KBaCu2P2 (space group P-3m1) / PBEsol / electron-phonon-coupling-weighted log-average phonon energy: 18.3 meV / λep⟨(ħω)²⟩: 143 meV²
InTlRb2Te4 (space group I-42m) / HSE06 / calculated band-gap energy: 1.2 eV
oP10-CrB4 / PBEsol / PBEsol temperature derivative of pressure at constant volume and 300 K: 4.15 MPa/K
GdSb2 (space group Cmce) / r2SCAN+rVV10 / bulk modulus B0: 64 GPa
B2 RuTi (space group Pm-3m), under 6 GPa pressure / r2SCAN / calculated band-gap energy: 0.0 eV; vs experimental value: RuTi (B2, Pm-3m) at ambient pressure: band gap = 0 eV (a metal, no gap)
MgCdTe2 (space group P3m1) / PBEsol / min. optical phonon freq. at Γ (imag. as negative): 31.38 cm⁻¹ / isotropic average of the lattice thermal conductivity tensor at 300 K: 4.593 W m-1 K-1 / in-plane (⊥ c) lattice thermal conductivity at 300 K: 4.720 W m-1 K-1 / c-axis κ_lat at 300 K: 4.339 W m-1 K-1 / isotopically pure lattice thermal conductivity κ_pure at 300 K, averaged over x, y and z: 4.677 W m-1 K-1
TiCrSbO6 (space group P42nm) / PBEsol+DMFT at 600 K / minimum of the magnetic-ion character at the VBM and at the CBM (DMFT, 0 if gapless or if the gap is set by a wide band): 7 % / mean persistent Cr moment (DMFT): 2.9 Bohr magnetons
H3OF (space group Pnma), free-standing 2D crystal, 1L / SevenNet-0+D3(BJ) (machine-learned potential) / cleavage energy Ecl: 0.2 J/m^2
ordered InSb0.75As0.25 (space group P-43m), Sn dopant on an In site, Sn doping level: 25% / PBEsol+D3(BJ) / calculated gap between the highest occupied and lowest unoccupied levels: 0.000 eV
Ta2PdO6 (space group P42/mnm) / r2SCAN / net magnetic moment μ: 0.0 μB/atom
CdNa2Ge (space group P63/mmc) / r2SCAN / mass per unit volume: 4.05 g/cm3 / energy relative to the most stable decomposition products: -52 meV per atom / cohesive energy of the solid: 1.98 eV/atom / DOS at the Fermi level: 0.06 per eV per atom
ZnLiRbO2 (space group C2/c) / r2SCAN / mean atomic volume: 14 A^3/atom